According to MACE-MPA-0 (machine-learned potential), tetragonal Bi3O4Br (P4/mmm, #123) has a volume of the unit cell of 151.0 Å³, a number of formula units Z of 1 and a volume per atom of 18.88 Å³.

According to r2SCAN+rVV10, monoclinic ZrSeS2 (P2_1/m, #11) has a volume of the unit cell (Z = 2) of 178.2 Å³ and a volume per atom of 22.28 Å³.

According to HSEsol+SOC, tetragonal Ga4NAs2Sb (I-4, #82) has a unit-cell volume (16 atoms) of 321.1 Å³.

At the DFT (PBE) level, monoclinic KSbSe2 (P2/c, #13) shows a volume of the unit cell (16 atoms) of 553.1 Å³.

According to DFT (r2SCAN), cubic Rh2ZnSi (Fm-3m, #225) has a unit cell volume of 204.6 Å³ and a number of formula units Z of 4.

According to PET-OMAD-S (machine-learned potential), orthorhombic In3Ga2As3Sb2 (Imm2, #44) has a volume of the conventional unit cell of 566.5 Å³, a number of formula units Z of 2 and a volume per atom of 28.32 Å³.

At the DFT (PBE) level, tetragonal Ti3V2Ir2Ge (P-4m2, #115) shows a unit-cell volume of 118.7 Å³ and a number of formula units Z of 1.

At the DFT (r2SCAN) level, monoclinic Hf4Cu2Zn5 (P2/m, #10) shows a conventional cell volume of 184.9 Å³, a number of formula units Z of 1 and a volume per atom of 16.81 Å³.

According to PET-OMat-S (machine-learned potential), monoclinic InGa4Sb5 (Cm, #8) has a cell volume of 626.4 Å³ and a number of formula units Z of 2.

At the hybrid DFT (HSE06) level, monoclinic iron(III) oxide (Fe2O3) (C2/m, #12) shows a unit cell volume of 220.4 Å³ and a number of formula units Z of 4.

According to PET-OMAD-S (machine-learned potential), orthorhombic NiGe (Pnma) has a cell volume (Z = 4) of 104.8 Å³.

At the r2SCAN+rVV10 level, monoclinic Hf2Te5 (P2_1/m, #11) shows a unit-cell volume (Z = 6) of 1277 Å³.